Simulation summary

- AgCrPuO6 in P-31c, #163: r²SCAN formation energy per atom -1.86 eV per atom
- YSF in P4/nmm, #129: HSE formation energy per atom -2.88 eV per atom
- RhOsO4 in Cmmm: r²SCAN formation energy per atom -1.11 eV per atom
- DyCuAs2 in P4/nmm, #129: r²SCAN formation energy per atom -0.95 eV per atom